Calculated properties

compound  symmetry  theory  result
rock-salt lanthanum arsenide  Fm-3m  DFT-PBEsol  cell volume V (Z = 4) 228.2 Å³
In2PbMo2O8  R-3m  DFT-r2SCAN  cell volume V (hexagonal axes, Z = 3) 673.7 Å³